Simulation summary

## cubic GeTe [Fm-3m, #225]
PET-MAD-S 1.6 (machine-learned potential) results
cell volume V: 213.1 Å³
number of formula units Z: 4

## CuSnO2 [P4mm, #99]
r2SCAN+D3(BJ) results
cell volume V: 63.80 Å³
number of atoms in the cell: 4

## Li6ZnCl8 [Fm-3m, #225]
MACE-MPA-0 (machine-learned potential) results
cell volume V (60 atoms): 1111 Å³

## KNH2 [P2_1/m, #11]
r2SCAN+rVV10 results
cell volume V (8 atoms): 101.5 Å³

## In3Al5P6Sb2 [R3m, #160]
PET-MAD-S 1.6 (machine-learned potential) results
cell volume V (hexagonal axes): 1173 Å³
number of formula units Z: 3
volume per atom: 24.44 Å³

## SnSi6C [P3m1]
PET-OMat-S (machine-learned potential) results
cell volume V: 155.4 Å³
number of formula units Z: 1
volume per atom: 19.43 Å³

## TiBr2 [Fm-3m, #225]
GGA-PBEsol results
cell volume V: 276.5 Å³
number of formula units Z: 4

## Zn2PN3 [Cmc2_1, #36]
BEEF-vdW results
cell volume V (Z = 4): 259.9 Å³

## SnNb2O6 [C2/c, #15]
PET-MAD-S 1.6 (machine-learned potential) results
cell volume V: 469.2 Å³
number of atoms in the cell: 36
volume per atom: 13.03 Å³

## K2TlVSe4 [I-42m, #121]
PET-MAD-S 1.6 (machine-learned potential) results
cell volume V (Z = 2): 487.5 Å³

## AgCdAsO4 [I-4, #82]
GGA-PBEsol results
cell volume V: 228.9 Å³
number of formula units Z: 2

## SrCu2GeS2Se2 [C2, #5]
PET-OMat-S (machine-learned potential) results
cell volume V (16 atoms): 368.3 Å³
volume per atom: 23.02 Å³

## MgAl [Pmma, #51]
r²SCAN results
cell volume V: 75.24 Å³
number of formula units Z: 2

## Ni3GaAl3Si2 [I-4m2, #119]
GGA-PBE results
cell volume V: 260.5 Å³
number of formula units Z: 2
volume per atom: 14.47 Å³

## U2Hf [P6/mmm, #191]
PET-OMat-S (machine-learned potential) results
cell volume V (Z = 1): 62.19 Å³
volume per atom: 20.73 Å³

## RbKMg2Bi2 [P4mm, #99]
r²SCAN results
cell volume V: 209.2 Å³
number of formula units Z: 1